First-principles data

Formula	Symmetry	System	Method	Result
BaZn3Sb3	R-3	-	r2SCAN+rVV10	size of the Zn NMR quadrupolar coupling C$_Q$ 2.79 MHz; highest Zn NQR frequency 0.780 MHz; EFG tensor eigenvalue V$_{zz}$ for Sb -12.3 ×10²¹ V/m²; Sb quadrupolar asymmetry parameter η$_Q$ 0.70; size of the Sb NMR quadrupolar coupling C$_Q$ 162 MHz; highest Sb NQR frequency 45.0 MHz
BiMg$_2$O$_2$(PO$_4$)	Cmcm	(1 1 0) slab, MgO-terminated, with 2 O beneath	r2SCAN	perpendicular relaxation of the outermost oxygen atoms away from the slab's central plane 0.34 Å; perpendicular relaxation of the outermost magnesium atoms away from the slab's central plane -0.18 Å